DFT results

Q: What does DFT (PBEsol) give for Ir3 Ni1 in No. 166?
A: The average volume per atom is 13.3 Å³ per atom.

Q: What does HSE06 hybrid DFT give for Ba1 Ge1 S4 Sr1 in No. 11 (-2.4% uniaxial strain along [100])?
A: The theoretical Eg is 3.69 eV.